{"formula": "perovskite KUO3", "xc": "DFT (LDA)", "remark": "other calculations of this phase find no net moment", "net moment [μB/formula unit]": 1.0}
{"formula": "rhombohedral Ag2BiTaO6", "sg": "R3", "xc": "DFT-r2SCAN", "net moment [μB/formula unit]": 0.00}
{"formula": "orthorhombic PtWO4", "sg": "Cmm2", "xc": "r²SCAN+rVV10", "net moment [μB/formula unit]": 0.00}
{"formula": "orthorhombic LaScSe3", "sg": "Pnma", "xc": "r²SCAN+rVV10", "net moment [μB/formula unit]": 0.00}
{"formula": "hexagonal TbPtBi", "sg": "P6_3mc", "xc": "DFT-r2SCAN", "remark": "4f moments left out", "net moment [μB/formula unit]": 0.00}
{"formula": "orthorhombic InAl3N4", "sg": "Pmn2_1", "xc": "HSEsol", "net moment [μB/formula unit]": 0.00}
{"formula": "tetragonal Ni5Be4B", "sg": "P4/mmm", "xc": "DFT-r2SCAN", "net moment [μB/formula unit]": 0.00}
{"formula": "monoclinic K3SbO4", "sg": "P2/c", "xc": "r²SCAN+rVV10", "net moment [μB/formula unit]": 0.00}
{"formula": "monoclinic Nb9O18I10", "sg": "C2/m", "xc": "r²SCAN+rVV10", "net moment [μB/formula unit]": 0.00}
{"formula": "trigonal CoIr3Ni2Si3", "sg": "P3m1", "xc": "TPSS", "remark": "another spin order may be lower", "net moment [μB/formula unit]": 1.77}
{"formula": "MnSe", "sg": "P63mc", "xc": "DFT-r2SCAN", "net moment [μB/formula unit]": 0.00}
{"formula": "hexagonal CaPdPb", "sg": "P-62m", "xc": "DFT-r2SCAN", "net moment [μB/formula unit]": 0.00}
{"formula": "rhombohedral copper metastannate (CuSnO3)", "sg": "R-3", "xc": "DFT-PBEsol", "remark": "not the ground state", "net moment [μB/formula unit]": 0.00}
{"formula": "tetragonal V3RhIr2", "sg": "P4/mmm", "xc": "DFT-r2SCAN", "net moment [μB/formula unit]": 1.84}
{"formula": "orthorhombic LiScSiO4", "sg": "Pnma", "xc": "DFT-r2SCAN", "net moment [μB/formula unit]": 0.00}
{"formula": "monoclinic Li2NpTe3", "sg": "C2/m", "xc": "r²SCAN+rVV10", "net moment [μB/formula unit]": 0.00}
{"formula": "rhombohedral MnVO2", "sg": "R-3m", "xc": "r²SCAN+U", "net moment [μB/formula unit]": 0.00}
{"formula": "monoclinic KZn15S15Cl", "sg": "Pm", "xc": "r²SCANh", "net moment [μB/formula unit]": 0.00}
{"formula": "NaTl2BiF6", "sg": "P21/c", "xc": "DFT-r2SCAN", "net moment [μB/formula unit]": 0.00}
{"formula": "monoclinic MnIn2Se2S2", "sg": "C2", "xc": "r²SCAN+rVV10", "net moment [μB/formula unit]": 0.00}
{"formula": "tetragonal MoCoPt6", "sg": "P4/mmm", "xc": "DFT-HSE06", "remark": "not the ground state", "net moment [μB/formula unit]": 0.00}
{"formula": "monoclinic Na3Pb2NpS6", "sg": "C2/m", "xc": "DFT-r2SCAN", "net moment [μB/formula unit]": 0.00}
{"formula": "Ta3NiO8", "sg": "Cm", "xc": "r²SCAN+rVV10", "remark": "another spin order may be lower", "net moment [μB/formula unit]": 2.00}
{"formula": "cubic CsCoO2", "sg": "Fd-3m", "xc": "DFT-PBEsol", "net moment [μB/formula unit]": 1.63}